We ran DFT-r2SCAN on the 193Ir Mössbauer spectrum of Ca2CuIrN2 (space group Pmmm) and found that its Ir isomer shift relative to Ir metal is 1.96 mm/s.
When the strontium calcium molybdenum oxide Sr2CaMoO6 (space group Fm-3m, #225) is calculated with DFT-r2SCAN (remark: has imaginary modes), the electronic dielectric constant is 4.31, the index of refraction (n) is 2.08, the birefringence δ is 0.000, the sub-bandgap reflectance is 0.122, the clamped-ion polarisability is 17.6 Å³ per formula unit and the highest LO frequency of the IR-active modes is 793 1/cm.